DFT results

hexagonal RbGe2AsBr2 (P-6m2) | DFT-PBEsol | unit cell volume 163.3 Å³ | number of atoms in the cell 6
monoclinic AuRbI3 (C2/m) | BEEF-vdW | unit cell volume (20 atoms) 922.6 Å³
orthorhombic MnReGe2 (Pmc21) | DFT (r2SCAN) | unit cell volume (Z = 2) 122.2 Å³
monoclinic Pb2Mg2NaRb3 (Pm) | DFT (r2SCAN) | unit cell volume 334.6 Å³ | number of formula units Z 1 | volume per atom 41.83 Å³
trigonal OsTh2 (P-3m1) | r2SCAN+rVV10 | unit cell volume 90.45 Å³ | number of atoms in the cell 3 | volume per atom 30.15 Å³
NaCu4Se4 (P-3m1) | PET-OMat-S (machine-learned potential) | unit cell volume (Z = 1) 178.3 Å³
TaFeRhPt (Pmmm) | DFT (r2SCAN) | unit cell volume (4 atoms) 57.68 Å³ | volume per atom 14.42 Å³
KCuFeSe2 (Cccm) | DFT (r2SCAN) | unit cell volume 441.2 Å³ | number of formula units Z 4
orthorhombic TcSb (Pnma) | r2SCAN+rVV10 | unit cell volume (Z = 4) 145.7 Å³
Cd3SSe2 (Imm2) | DFT-PBEsol | unit cell volume 324.5 Å³ | number of atoms in the cell 12
monoclinic Al2Ru2Ce2C (C2/m) | DFT-PBEsol | unit cell volume 255.2 Å³ | number of atoms in the cell 14
orthorhombic Ga4In2Ca (Cmcm) | DFT (r2SCAN) | unit cell volume 624.7 Å³ | number of atoms in the cell 28
orthorhombic Ni5SrGe3 (Cmcm) | DFT (r2SCAN) | unit cell volume (36 atoms) 538.6 Å³
LiC (Immm) | SCAN | unit cell volume 92.57 Å³ | number of formula units Z 4
monoclinic bismuth manganese trioxide (C2/c) | r2SCAN+D4 | unit cell volume (Z = 8) 482.8 Å³ | volume per atom 12.07 Å³
orthorhombic AlCuNi (Imma) | DFT (r2SCAN) | unit cell volume (Z = 4) 148.7 Å³
rhombohedral Al2SbAs (R3m) | DFT-PBE | unit cell volume (hexagonal axes) 321.9 Å³ | number of formula units Z 3
monoclinic Cd3Zn2MgO6 (C2) | DFT-PBE | unit cell volume 351.6 Å³ | number of formula units Z 2
trigonal Ni2AgCo7 (P3m1) | DFT-PBEsol | unit cell volume (Z = 1) 110.6 Å³ | volume per atom 11.06 Å³
monoclinic CaSr2Li4Si2N6 (Cm) | DFT (r2SCAN) | unit cell volume 375.6 Å³ | number of atoms in the cell 30
B2 RuAl (Pm-3m) | RPBE | unit cell volume (Z = 1) 27.51 Å³
rhombohedral Pb5SSe2Te2 (R3m) | PET-OMat-S (machine-learned potential) | unit cell volume (hexagonal axes) 943.9 Å³ | number of formula units Z 3 | volume per atom 31.46 Å³
tetragonal Al2GaScN4 (P4mm) | DFT-PBEsol | unit cell volume 75.34 Å³ | number of formula units Z 1
orthorhombic Ti3SrBa2O9 (Amm2) | MACE-MPA-0+D3(BJ) (machine-learned potential) | unit cell volume 381.8 Å³ | number of formula units Z 2 | volume per atom 12.73 Å³